Calculated properties

Within DFT-r2SCAN, the point defect Si_{Sn} in SnAg₂ (space group C2/m) (substitution level 1/12) is found to have a density of states within about 0.4 eV of the Fermi level of 0.314 states/eV per atom. Within BEEF-vdW, SnAlTi₆ (space group P-3m1) (2/2 SL) is found to have a density of states within about 0.4 eV of the Fermi level of 1.137 states/eV per atom. Within DFT-HSE06, the point defect P_{Si} (site 5 of 5) in Sn₆Si₅C (space group Cm) (substitution level 1/15) is found to have a density of states within about 0.4 eV of the Fermi level of 0.106 states/eV per atom. The point defect Ga_{Sn} in SnAuZr₆ (space group Pm-3) (substitution level 1/4) was studied in DFT-PBEsol, where its density of states within about 0.4 eV of the Fermi level equals 0.830 states/eV per atom. Within r2SCAN+SOC, Cd substituting for In in TiAuIn2 (space group P4/mmm) (1 in 16) is found to have a density of states within about 0.4 eV of the Fermi level of 0.543 states/eV per atom. Within DFT-PBEsol, MnFe3Pt12 (space group Im-3m) (remark: not the ground state) is found to have a density of states within about 0.4 eV of the Fermi level of 0.982 states/eV per atom, a spin polarisation near the Fermi level of -26.49 %, a shear modulus (Hill average) of 101.0 GPa, a Young's modulus (Hill average) of 267.5 GPa, an elastic constant C11 of 351.6 GPa and an elastic constant C12 of 205.2 GPa. Al₆CuNi₂Pt₃ (space group P2/m) was studied in DFT (LDA), where its density of states within about 0.4 eV of the Fermi level equals 0.343 states/eV per atom. Within HSE06+D3(BJ), the point defect Rh_{Sb} (site 1 of 3) in hexagonal Sb₂Te (substitution level 1/24) is found to have a density of states within about 0.4 eV of the Fermi level of 0.248 states/eV per atom. Ni₃Ru₃GeSi₅ (space group P4mm) was studied in SCAN, where its density of states within about 0.4 eV of the Fermi level equals 0.406 states/eV per atom. NbTiHfN₃ (space group I4mm) was studied in HSE12s, where its density of states within about 0.4 eV of the Fermi level equals 0.318 states/eV per atom. Within DFT-r2SCAN, the point defect Li_{Pd} in AuPdTi₆ (space group Pm-3) (substitution level 1/4) is found to have a density of states within about 0.4 eV of the Fermi level of 1.153 states/eV per atom. Within DFT (LDA), GaAlSc₆Si₄ (space group C2/m) (+1.6% isotropic strain within the (001) plane) is found to have a density of states within about 0.4 eV of the Fermi level of 0.595 states/eV per atom. Mo₂TiWTe₈ (space group Pmm2) (pressure: 1.5 GPa) was studied in r2SCAN+rVV10, where its density of states within about 0.4 eV of the Fermi level equals 0.398 states/eV per atom. Ni₅Co₄Mo₃ (space group P4/mmm) (ε_[110] = -0.75%, uniaxial) was studied in DFT-r2SCAN, where its density of states within about 0.4 eV of the Fermi level equals 1.264 states/eV per atom, its energy relative to the unstrained cell equals 0.593 meV/atom and its uniaxial stress, positive in tension equals -2.213 GPa. Within r2SCAN+rVV10, the neutral point defect V_{Ni} (site 1 of 3) in Ni₃RhGe₄ (space group Pm) (supercell size: 32 atoms) is found to have a density of states within about 0.4 eV of the Fermi level of 0.319 states/eV per atom. Within DFT-r2SCAN, Zn substituting for Ga in Au9Ga2Bi (space group P6/mmm) (1 in 6) is found to have a density of states within about 0.4 eV of the Fermi level of 0.280 states/eV per atom. Within DFT-HSE06, AgPd₃Hf₂ (space group P4mm) is found to have a density of states within about 0.4 eV of the Fermi level of 0.305 states/eV per atom. alpha-tantalum metal was studied in SCAN, where its density of states within about 0.4 eV of the Fermi level equals 1.289 states/eV per atom. The neutral point defect V_{Ni} (site 1 of 3) in Ni₈CoFe₂Mn (space group P4/mmm) (supercell size: 48 atoms) was studied in DFT-PBEsol, where its density of states within about 0.4 eV of the Fermi level equals 0.952 states/eV per atom, its spin polarisation near the Fermi level equals -24.36 %, its net spin moment of the cell equals 58.77 μB and its largest spin moment on one atom equals 2.983 μB. AgHfF₆ (space group P4/mmm) (P4/mmm ordering, 33% unlike pairs) was studied in DFT (LDA), where its density of states within about 0.4 eV of the Fermi level equals 0.131 states/eV per atom. Within DFT-r2SCAN, Sr₅Ge₂Si (space group I4/mcm) is found to have a density of states within about 0.4 eV of the Fermi level of 0.424 states/eV per atom. Within DFT-PBEsol, AgIrCoTi (space group P4₂22) is found to have a density of states within about 0.4 eV of the Fermi level of 0.804 states/eV per atom, a spin polarisation near the Fermi level of -42.41 % and a largest spin moment on one atom of 0.980 μB. Within optB86b-vdW, HfTiZr2N (space group Pmmm) is found to have a density of states within about 0.4 eV of the Fermi level of 0.962 states/eV per atom. Within DFT-r2SCAN, Mn4PAs3 (space group Pm) (remark: doubtful) is found to have a density of states within about 0.4 eV of the Fermi level of 0.427 states/eV per atom, a spin polarisation near the Fermi level of 8.57 % and a largest spin moment on one atom of 3.741 μB. Al₉Pt₂Sr (space group P6/mmm) was studied in rMS-RPBEl, where its density of states within about 0.4 eV of the Fermi level equals 0.373 states/eV per atom. The point defect Ge_{Ga} (next to 2 Co and 3 Ga) in Ga₆CoLa (space group P4/mmm) (substitution level 1/24) was studied in DFT (LDA), where its density of states within about 0.4 eV of the Fermi level equals 0.394 states/eV per atom. The point defect Ru_{Fe} in Co₃Fe (space group P-3m1) (12.5% Ru-doped) was studied in N12, where its density of states within about 0.4 eV of the Fermi level equals 1.288 states/eV per atom, its spin polarisation near the Fermi level equals -18.66 %, its net spin moment of the cell equals 31.98 μB and its largest spin moment on one atom equals 1.522 μB. The point defect Cd_{Zn} in ZnPdCoO₄ (space group Imma) (substitution level 1/4) was studied in AM05, where its density of states within about 0.4 eV of the Fermi level equals 0.447 states/eV per atom, its net spin moment of the cell equals 0.000 μB and its largest spin moment on one atom equals 0.000 μB. Within DFT-HSE06, the neutral point defect V_{Nb} (site 1 of 5) in MoNb₅C₃N₃ (space group P3m1) (supercell size: 48 atoms) is found to have a density of states within about 0.4 eV of the Fermi level of 0.267 states/eV per atom. The neutral point defect V_{In} in BiInSc₄N₂ (space group P-6m2) (supercell size: 32 atoms) was studied in DFT-HSE06, where its density of states within about 0.4 eV of the Fermi level equals 0.434 states/eV per atom. Cu₂PtMn (space group I4/mmm) (uud spin arrangement) was studied in DFT-r2SCAN, where its density of states within about 0.4 eV of the Fermi level equals 0.368 states/eV per atom, its spin polarisation near the Fermi level equals -4.94 %, its largest spin moment on one atom equals 4.032 μB and its energy relative to the parallel start equals 77.78 meV per Mn atom. Within DFT-PBEsol, TiTa₂N₃ (space group P6₃/mmc) is found to have a density of states within about 0.4 eV of the Fermi level of 0.429 states/eV per atom, a shear modulus (Hill average) of 228.7 GPa, a Young's modulus (Hill average) of 555.9 GPa, an elastic constant C11 of 578.7 GPa, an elastic constant C12 of 180.6 GPa and an elastic constant C13 of 167.6 GPa.